Calculated properties

Calculations on NbWSi2C4 (space group P3m1, #156) with SG4 yield a conventional cell volume of 93.29 Å³, a number of formula units Z of 1 and a volume per atom of 11.66 Å³.
With HSE06, we obtain for MnFe2Pd3 (space group P4/mmm, #123) (remark: not the ground state; doubtful: it relaxed to a cell whose proportions differ from the given one's by over 8%) a conventional cell volume (Z = 1) of 89.17 Å³.